With r2SCAN with HSE06 band edges, we obtain for a Nd substitutional on Pb in lead tetraborate (PbB4O7) (Pmn21) (remark: further charges may be stable; 4f levels left out) a (0/+) CTL above the VBM of 4.96 eV and a donor ionization energy (0/+) of 0.66 eV. With r2SCAN with HSE06 band edges, we obtain for a Si substitutional on Al in ordered Ga0.875Al0.125As (F-43m) (remark: further charges may be stable) a (0/+) CTL above the VBM of 1.46 eV and a donor ionization energy (0/+) of 0.01 eV. Calculations on 2H delafossite copper(I) gallium oxide (absolute temperature 300 K) with r2SCAN meta-GGA yield a lattice thermal conductivity along the a axis within a single 100 nm grain of 12 W m-1 K-1, a b-axis lattice thermal conductivity of a single 100 nm grain of 12 W m-1 K-1 and an intragranular κ_lat along the c axis (grain size 100 nm) of 20 W m-1 K-1. With r2SCAN with HSE06 band edges, we obtain for N on O's site in Sr4O(SeO3)Se2 (Pm) (site 2c at 0.18 0.14 0.36) (remark: further charges may be stable) a number of unpaired spins in charge state 0 of 1 and a number of unpaired spins in charge state -1 of 0.00. With r2SCAN meta-GGA, we obtain for CaAg5Sn2 (Immm) a Bader volume averaged over Ca sites of 16.1 Å^3, a Bader volume averaged over Ag sites of 21.9 Å^3 and a Bader volume averaged over Sn sites of 25.9 Å^3. With r2SCAN+SOC, we obtain for Pd12Pt3Zn (P4/mmm) a spin-only magnetisation of 0.15 T. With SevenNet-l3i5 (machine-learned potential), we obtain for the NiZnAl4(110) surface (I41/amd) (4.1 Å thick) a surface energy per unit area of 1.1 J/m². With r2SCAN with HSE06 band edges, we obtain for crystalline NbAlN2 on amorphous Al2O3 with 2 O/nm² between them (remark: a learned potential made the glass; doubtful) a Schottky barrier to the valence band of 4.703 eV. With r2SCAN meta-GGA, we obtain for MgRh2P (Cmcm) an average partial charge on magnesium by Bader partitioning of 1.61 e, an average partial charge on rhodium by Bader partitioning of -0.72 e and an average partial charge on phosphorus by Bader partitioning of -0.18 e. With r2SCAN meta-GGA, we obtain for Ca2MnWN4 (Pmn21) a C11 of 165 GPa, a C12 of 78.9 GPa, a C13 of 75.6 GPa, a C22 of 160 GPa, a C23 of 88.8 GPa and a C33 of 114 GPa. Calculations on CaZnO2 (Pnma) with r2SCAN meta-GGA yield an electron effective mass of 0.38 m0. Calculations on the GdFeO3-type YTiO3(001) surface (outermost layer 2 O, subsurface O) with r2SCAN meta-GGA yield a surface energy per unit area of 1.4 J/m². Calculations on Fr4As2O5 (Cm) with r2SCAN+rVV10 yield an average partial charge on francium by Bader partitioning of 0.85 e, an average partial charge on arsenic by Bader partitioning of 1.60 e and an average partial charge on oxygen by Bader partitioning of -1.32 e. With r2SCAN+rVV10, we obtain for C7H9FN2O2 (P-1) a minimum H–N interatomic distance of 1.05 angstrom, a minimum C–H interatomic distance of 1.08 angstrom, a minimum C–O interatomic distance of 1.24 angstrom, a minimum C–N interatomic distance of 1.30 angstrom, a minimum C–F interatomic distance of 1.35 angstrom and a smallest carbon–carbon separation d_min of 1.37 angstrom. Calculations on MgZr(SO4)3 (R3c) with r2SCAN meta-GGA yield a splitting of the top two valence bands of 0.00 eV. Calculations on Y3Sc2GaN6 (Cmmm) with GGA-PBEsol (remark: without LO-TO splitting) yield a highest optical phonon frequency at Γ of 555 cm^-1. Calculations on GdTi2Ir2 (I4/mmm) with MACE-MPA-0 (machine-learned potential) yield a K_0 of 135 GPa. Calculations on ordered InSb0.5As0.5 (I-42d) with r2SCAN+rVV10 yield a minimum In–As interatomic distance of 2.65 angstrom and a minimum In–Sb interatomic distance of 2.81 angstrom. With HSE06 hybrid DFT, we obtain for spinel Sn3N4 (Fd-3m) a calculated E_g (direct) of 1.64 eV, a calculated band gap with SOC of 1.64 eV and a calculated lowest direct energy gap with spin–orbit effects of 1.64 eV. Experiment gives it a band gap of 1.55 eV (γ, spinel). With a dielectric-dependent hybrid+SOC, we obtain for the β-Al0.75In0.25GaO3/β-Ga2O3 heterojunction grown on β-Ga2O3(−201) (remark: this method failed a lab check: barrier for holes) a valence band lineup (β-Al0.75In0.25GaO3 measured from β-Ga2O3) of 0.067 eV. With r2SCAN meta-GGA, we obtain for the Heusler Pd2HfSn(100) surface (outermost layer half a layer of Pd, subsurface HfSn) a surface energy per unit area of 1.7 J/m². With r2SCAN+U, we obtain for NiGe(BO3)2 (R-3) a u_rms of Ni along c at 298 K of 0.065 angstrom, an rms displacement of Ni perpendicular to c at 298 K of 0.060 angstrom, a u_rms of Ge along c at 298 K of 0.056 angstrom, an rms displacement of Ge perpendicular to c at 298 K of 0.050 angstrom, a u_rms of B along c at 298 K of 0.070 angstrom and an rms displacement of B perpendicular to c at 298 K of 0.057 angstrom. With r2SCAN+SOC, we obtain for WAlO4 (Cmmm) a calculated VBM–CBM gap of 0.0 eV. Calculations on TiWMoMn (F-43m) with r2SCAN meta-GGA yield a Fermi-level density of states g(E_F) in the presence of SOC of 0.54 per eV per atom.